DFT results

Compound; Space group; Method; Conventional cell volume [Å³]; Number of formula units Z
CuHgInTe3; Cm; vdW-DF-cx; 386.9; 2